Simulation summary

fourfold-coordinated vacancy adjacent to Sc and Y in HfO2 at Δμ(O) = −2 eV | VASP (HSE06 single points, Freysoldt) (remark: Fermi level 2 eV below the conduction edge) | formation energy: 2.92 eV
single Ga dopant in Y2O3 at a relative chemical potential Δμ(O) of −2 eV | Our DFT code (r2SCAN, Freysoldt) (remark: Fermi level 2 eV below the conduction edge) | formation energy: 1.04 eV